Crystal	Symmetry	Case	Theory	E_vac − E_CBM [eV]
orthorhombic ordered Sn0.75Ge0.25O2(001) slab	Immm	terminated by 2 O over Sn3GeO4, from the bulk band edges	HSE	6.02